First-principles data

Q: What does r2SCAN+rVV10 with HSE06 band edges give for P-3m1 MgO2H2(0001) on Pn-3m Cu2O(111)?
A: The ΔEv (film relative to the substrate) is -2.91 eV and the ΔEc (film relative to the substrate) is 1.68 eV.

Q: What does r2SCAN+rVV10 with HSE06 band edges give for the SrCN2(01-12)/InGaN2(100) [wurtzite (11-20)] heterojunction?
A: The ΔEv (film relative to the substrate) is -0.66 eV and the ΔEc (film relative to the substrate) is 2.15 eV.

Q: What does r2SCAN+rVV10 with HSE06 band edges give for the BeP2(11-1)/KLaO2(0001) heterojunction?
A: The ΔEv (film relative to the substrate) is -0.67 eV and the ΔEc (film relative to the substrate) is -4.25 eV.

Q: What does r2SCAN+rVV10 with HSE06 band edges give for the Sr3P2O8(0001)/AlF3(0001) heterojunction?
A: The ΔEv (film relative to the substrate) is 8.64 eV and the ΔEc (film relative to the substrate) is 5.43 eV.

Q: What does r2SCAN+rVV10 with HSE06 band edges give for Pnma SnS(100) on Cmcm BaCu4S3(011)?
A: The ΔEv (film relative to the substrate) is 0.00199 eV and the ΔEc (film relative to the substrate) is 0.364 eV.

Task: estimate the r2SCAN+rVV10 with HSE06 band edges result for P-3m1 La2O3(0001) on R-3m TlErS2(0001) (remark: 4f levels left out).
Answer: ΔEv (film relative to the substrate) -2.30 eV and ΔEc (film relative to the substrate) 1.16 eV

Q: What does r2SCAN+rVV10 with HSE06 band edges give for I4/mmm SnF4(001) on Fm-3m PbS(100)?
A: The ΔEv (film relative to the substrate) is -5.15 eV and the ΔEc (film relative to the substrate) is -0.0458 eV.

Q: What does r2SCAN+rVV10 with HSE06 band edges give for the AlInAs2(100) [zincblende (110)]/Nd2O2Te(103) heterojunction (remark: 4f levels left out)?
A: The ΔEv (film relative to the substrate) is 0.32 eV and the ΔEc (film relative to the substrate) is -0.45 eV.

Task: estimate the r2SCAN+rVV10 with HSE06 band edges result for the ZnTe(111)B/Ge2Sb2Te5(0001) heterojunction.
Answer: ΔEv (film relative to the substrate) 0.32 eV and ΔEc (film relative to the substrate) 2.02 eV

Q: What does r2SCAN+rVV10 with HSE06 band edges give for the GdNbO4(22-1)/Bi4O7(010) heterojunction (remark: 4f levels left out)?
A: The ΔEv (film relative to the substrate) is -1.35 eV and the ΔEc (film relative to the substrate) is 1.75 eV.

Task: estimate the r2SCAN+rVV10 with HSE06 band edges result for the SrSnO3(001)/Sr2Ta2O7(010) heterojunction.
Answer: ΔEv (film relative to the substrate) 0.01 eV and ΔEc (film relative to the substrate) -0.77 eV

Task: estimate the r2SCAN+rVV10 with HSE06 band edges result for the rhombohedral BaTiO3(11-20)/SiO2(100) (P41212) heterojunction.
Answer: ΔEv (film relative to the substrate) 1.39 eV and ΔEc (film relative to the substrate) -2.50 eV